First-principles data

With r²SCAN, we obtain for Ca2Zn5Si in Cmcm a Si-site V_zz of -1.30 ×10²¹ V/m² and an electric field gradient asymmetry η at the silicon nucleus of 0.51.